DFT results

HfZrTi2Ge2Si6 [C2] | PET-MAD-S 1.6 (machine-learned potential) | cell volume V: 375.6 Å³ | number of formula units Z: 2
LaNbO4 [P2/c] | AM05 | cell volume (Z = 2): 163.8 Å³
PbO [Fm-3m] | PBEsol | cell volume (8 atoms): 138.8 Å³
Ni3Al [Cmmm] | LDA | conventional cell volume: 84.87 Å³ | number of formula units Z: 2
Ti2Fe7 [Fmmm] | r2SCAN (remark: doubtful) | unit cell volume (36 atoms): 464.1 Å³ | volume per atom: 12.89 Å³
BaY2Hg4 [Immm] | PBEsol | volume of the unit cell (14 atoms): 375.9 Å³
quaternary Heusler MnCoNiSn [F-43m] | r2SCAN+rVV10 | volume of the conventional unit cell: 217.7 Å³ | number of formula units Z: 4
Li3GaGe2 [Cmcm] | rev-vdW-DF2 | unit-cell volume (Z = 4): 400.3 Å³ | volume per atom: 16.68 Å³
ScNbSe4 [P-6m2] | LDA | unit cell volume (6 atoms): 129.1 Å³
ThRhAs [F-43m] | MS2 | cell volume (Z = 4): 267.0 Å³
Pb6HgS6Se [R3m] | r2SCAN | unit cell volume (hexagonal axes, 42 atoms): 1424 Å³
SrMg2SnSi [I4mm] | r2SCAN | conventional cell volume (Z = 2): 252.9 Å³ | volume per atom: 25.29 Å³
CrPt6Tl [P4/mmm] | revTPSS | cell volume V (Z = 1): 123.6 Å³ | volume per atom: 15.44 Å³
hexagonal-diamond Ge [P63/mmc] | PBEsol | unit-cell volume: 91.27 Å³ | number of atoms in the cell: 4
ScYLu2O6 [R32] | PET-OMat-S (machine-learned potential) | cell volume V (hexagonal axes, Z = 3): 412.1 Å³
Fr2KMnO4 [P21/m] | r2SCAN+U | volume of the conventional unit cell: 354.9 Å³ | number of atoms in the cell: 16
ScTa2Ga4 [I4/mmm] | HSE06 | unit-cell volume (Z = 2): 241.1 Å³
beta-Co | SevenNet-l3i5 (machine-learned potential) | unit cell volume (4 atoms): 43.72 Å³
Zn2SbPI2 [Pm] | PBEsol+D3 | conventional cell volume: 176.1 Å³ | number of formula units Z: 1
NbIrGa [P-62m] | r2SCAN | conventional cell volume (9 atoms): 139.2 Å³
ordered Cd0.5Zn0.5Se0.5S0.5 [R3m] | SevenNet-l3i5+D3(BJ) (machine-learned potential) | volume of the unit cell (hexagonal axes): 285.9 Å³ | number of atoms in the cell: 12 | volume per atom: 23.83 Å³
CuO [Fm-3m] | PBE | volume of the unit cell (8 atoms): 77.10 Å³
B20 NiSi [P213] | PBEsol | cell volume: 89.27 Å³ | number of formula units Z: 4
chalcopyrite AgGaSe2 [I-42d] | MACE-MPA-0 (machine-learned potential) | volume of the unit cell (16 atoms): 413.5 Å³
Sr2Al2SnSi [Pmm2] | r2SCAN | volume of the unit cell: 162.4 Å³ | number of formula units Z: 1 | volume per atom: 27.07 Å³
Sc3Ni2Zn [P4/mmm] | MACE-MPA-0 (machine-learned potential) | cell volume: 101.0 Å³ | number of formula units Z: 1 | volume per atom: 16.84 Å³
Cu2HgSiSe4 [I-42m] | MACE-MPA-0 (machine-learned potential) | unit cell volume (16 atoms): 374.3 Å³ | volume per atom: 23.39 Å³
SrRu2O6 [P-31m] | PET-OMAD-S+D3(BJ) (machine-learned potential) | unit cell volume (Z = 1): 118.2 Å³
Pb2NbTiO6 [Pmm2] | SevenNet-0 (machine-learned potential) | cell volume V (10 atoms): 134.2 Å³
Y3AlN4 [P3m1] | PET-OMat-S (machine-learned potential) | volume of the unit cell (8 atoms): 131.0 Å³
BaSrAgGe2 [Cmcm] | PBE | cell volume V: 587.8 Å³ | number of atoms in the cell: 20
vacancy-ordered double perovskite Cs2TeBr6 [Fm-3m] | r2SCAN | conventional cell volume (Z = 4): 1353 Å³ | volume per atom: 37.58 Å³